{"compound": "AlBN2", "space_group": "P-4m2", "system": "+1.5% biaxial strain in the (110) plane", "method": "DFT-PBEsol", "hole effective mass (harmonic mean over directions) [m_e]": 0.838, "strain energy [meV atom⁻¹]": 5.121, "average in-plane stress (tensile positive) [GPa]": 6.869}
{"compound": "AuBa6I3Br2", "space_group": "C2/m, no. 12", "method": "r²SCAN+rVV10", "net spin moment [μB per atom]": 0.00}
{"compound": "SrEuCN2Cl2", "space_group": "Cm, no. 8", "method": "DFT (r2SCAN)", "energy above hull (E_hull) [meV atom⁻¹]": 1, "cohesive energy Ec [eV/atom]": 5.18, "ρ [g cm⁻³]": 3.98}
{"compound": "In4Al3PAs6", "space_group": "R3m", "system": "Hg substituting for In (site 1 of 4), 1 in 12", "method": "rMS-RPBEl", "computed HOMO-LUMO gap [eV]": 0.000}
{"compound": "IrNiFe6", "space_group": "Cmmm, no. 65", "method": "DFT (r2SCAN)", "electronic DOS at the Fermi energy [per eV per atom]": 0.51}
{"compound": "ScCaSb", "space_group": "I4/mmm, no. 139", "method": "r²SCAN+rVV10", "interband imaginary permittivity ε″ at 0.5 eV": 9.3, "interband imaginary permittivity ε″ at 0.75 eV": 8.0, "interband imaginary permittivity ε″ at 1 eV": 8.4, "interband imaginary permittivity ε″ at 1.25 eV": 8.7, "interband imaginary permittivity ε″ at 1.5 eV": 7.5, "interband imaginary permittivity ε″ at 2 eV": 4.0}
{"compound": "CeAsSb", "space_group": "P4/nmm, no. 129", "method": "SevenNet-0 (machine-learned potential)", "E_f [eV/atom]": -0.95}
{"compound": "Cs2AgInCl6 double perovskite", "space_group": "Fm-3m", "method": "r²SCAN and r²SCAN+rVV10", "highest polar LO phonon frequency [cm⁻¹]": 290}
{"compound": "Ru(0001) on SrMoO4(001) (scheelite structure)", "method": "r²SCAN+rVV10", "remark": "this method failed a lab check: a work of adhesion's change between two substrates", "W_sep [J/m²]": 1.00, "adhesion energy Wad (capped at twice the metal's surface energy) [J/m²]": 1.00, "θc [degrees]": 134}
{"compound": "HfSr2O4", "space_group": "P4_2/ncm, no. 138", "method": "DFT (r2SCAN)", "κL along a at 300 K (BTE, r2SCAN) [W/m-K]": 2.75, "lattice thermal cond. κ_latt ∥ b (T = 300 K, r2SCAN, Boltzmann eq.) [W/m-K]": 2.75, "κph ∥ c (300 K, BTE, r2SCAN) [W/m-K]": 1.53, "mean free path above which phonons carry half of the heat at 300 K (Boltzmann transport, r²SCAN) [nm]": 6.2, "isotope-pure κph at T = 300 K, averaged over directions (BTE, r2SCAN) [W/m-K]": 2.35, "τ_4ph⁻¹/τ_tot⁻¹ for heat-carrying modes (r2SCAN-BTE, T = 300 K) [%]": 11.3}
{"compound": "TaGa2LiN4", "space_group": "Pc, no. 7", "method": "DFT (r2SCAN)", "E_f [eV/atom]": -0.86}
{"compound": "Fd-3m Si(100) on P-4m2 Si3Ge(110) [diamond structure (100)], fit 2", "lab value": "the interface of Si with Si0.75Ge0.25: conduction band offset = 20 meV (Si0.75Ge0.25's edge is the higher, film, SiGe compressively strained on unstrained Si, type II, heavily doped, uncertainty at least 60 meV, X-ray photoelectron spectroscopy); the interface of Si0.75Ge0.25 with Si: valence band offset = 0.13 eV (Si0.75Ge0.25's edge is the higher)", "method": "r²SCAN+rVV10 with HSE06 band edges", "remark": "not checked against measurements", "valence band offset Ev(Si) − Ev(Si3Ge) [eV]": -0.28, "conduction band offset Ec(Si) − Ec(Si3Ge) [eV]": 0.01}
{"compound": "Li7N2I", "space_group": "R3m", "method": "DFT (r2SCAN)", "energy above hull (E_hull) [meV atom⁻¹]": 1, "cohesive energy Ec [eV/atom]": 2.84, "ρ [g cm⁻³]": 2.46, "DFT+SOC formation energy [eV/atom]": -0.649}
{"compound": "Ga3Sc9O2", "space_group": "P-3m1, no. 164", "method": "DFT (r2SCAN)", "plasma frequency [eV]": 2.18, "root-mean-square Fermi velocity [×10⁵ m/s]": 2.57, "product of resistivity and mean free path [×10⁻¹⁶ Ω m²]": 28.1, "lowest free-carrier plasma energy [eV]": 1.87, "ωp,max [eV]": 2.32, "resistivity scaling figure of merit ρλ for the best axis [×10⁻¹⁶ Ω m²]": 24.0}
{"compound": "a-Sb–Te–Se (48 at.% Sb, 35 at.% Te and 17 at.% Se)", "method": "r²SCAN+rVV10", "remark": "a learned potential made the glass; this method failed its lab check; its conductivities tend to be low", "κAF at 300 K [W/m-K]": 0.165, "heat diffusivity at 300 K [mm²/s]": 0.137}
{"compound": "Ir3Rh3Ti2", "space_group": "Pmmm, no. 47", "system": "193Ir Mössbauer spectrum", "method": "DFT (r2SCAN)", "average Mössbauer isomer shift (IS) referenced to iridium metal [mm/s]": 1.01}
{"compound": "NbAlMg2O6", "space_group": "Fm-3m, no. 225", "method": "mBJ", "median ħω of optical transitions [eV]": 9.737}
{"compound": "Cu2Ag5F12", "space_group": "Cm, no. 8", "method": "r²SCAN+U", "Ag 4d projected DOS at the Fermi level (states/eV per Ag atom)": 0.65, "Cu 3d projected DOS at the Fermi level (states/eV per Cu atom)": 0.021, "F 2p projected DOS at the Fermi level (states/eV per F atom)": 0.12}
{"compound": "AlBa2SbSe5", "space_group": "Cmc2_1, no. 36", "system": "at 300 K", "method": "r²SCAN+rVV10", "cubic anharmonic force as a percentage of the harmonic force at classical thermal displacements": 20, "percentage share of four-phonon interactions in the scattering of heat-conducting phonons": 17, "percentage of κ_lat carried by phonon coherences": 28}
{"compound": "NiFeCrO4", "space_group": "P4122", "method": "r²SCAN+U", "principal EFG component Vzz at the Cr site [×10²¹ V/m²]": -0.71, "EFG asymmetry parameter η at the Cr site": 0.54, "size of the Cr NMR quadrupolar coupling CQ [MHz]": 2.58, "maximum chromium nuclear quadrupole resonance (NQR) frequency [MHz]": 1.35}
{"compound": "tephroite (manganese(II) orthosilicate)", "system": "(110) surface plane, outermost layer 2 O, subsurface SiO, from the bulk band edges", "method": "r²SCAN+U", "surface ionisation energy [eV]": 6.39}
{"compound": "SnAu2Sb", "space_group": "R-3m, no. 166", "method": "DFT (r2SCAN)", "compression modulus [GPa]": 87}
{"compound": "Ag6IrBa12", "space_group": "R-3, no. 148", "method": "DFT (r2SCAN)", "computed Eg [eV]": 0.00}
{"compound": "iron thiogallate (FeGa2S4)", "space_group": "I-4, no. 82", "method": "DFT (r2SCAN)", "compression modulus [GPa]": 48}
{"compound": "C13H17NO", "space_group": "P2_1, no. 4", "method": "r²SCAN+rVV10 shifted to the HSE06 gap", "principal refractive index at 589 nm (axis inclined 28° to c)": 1.64, "nb(589 nm)": 1.75, "principal refractive index at 589 nm (29° from a)": 1.80}
{"compound": "LiNH11B3", "space_group": "Cc, no. 9", "method": "r²SCAN+rVV10", "average vibrational frequency of the lithium atoms [cm⁻¹]": 351, "average vibrational frequency of the boron atoms [cm⁻¹]": 605, "average vibrational frequency of the nitrogen atoms [cm⁻¹]": 488, "average vibrational frequency of the hydrogen atoms [cm⁻¹]": 1448}
{"compound": "PtIr3Zr4", "space_group": "Pm, no. 6", "method": "DFT (r2SCAN)", "G [GPa]": 43.8, "elastic modulus (E) [GPa]": 121, "Poisson's ratio (μ)": 0.38, "ρ [g cm⁻³]": 12.7, "bulk modulus (K) [GPa]": 161, "universal anisotropy": 2.2}
{"compound": "Zn2Ir4TiHf", "space_group": "P4/mmm, no. 123", "method": "vdW-DF2", "remark": "doubtful: the average over energy may be far from the value at the Fermi level itself, and can even change the other way", "D(E) averaged from about 0.4 eV below to about 0.4 eV above EF [states/eV per atom]": 0.222}
{"compound": "amorphous Hf50Lu28La22 oxide", "method": "r²SCAN+rVV10", "remark": "a learned potential made the glass", "specific heat capacity in the harmonic approximation at 500 K [J/g·K]": 0.318, "specific heat capacity in the harmonic approximation at 600 K [J/g·K]": 0.326}
{"compound": "C4H6N2O7SSr", "space_group": "P-1", "method": "r²SCAN+rVV10", "layer thickness d (between outermost atomic centres) [Å]": 6.95, "interlayer spacing in the crystal [Å]": 7.26, "nearest atom-pair distance across the interlayer gap [Å]": 1.71}
{"compound": "Ag3Zn", "space_group": "C2/m", "method": "DFT (r2SCAN)", "E_f [eV/atom]": -0.01}
{"compound": "double perovskite strontium yttrium tantalate", "system": "N replacing O, site 4e at 0.35 0.23 0.04", "method": "r²SCAN with HSE06 band edges", "remark": "further charges may be stable", "emission FWHM at 300 K for electron capture in charge state 0 [eV]": 0.70}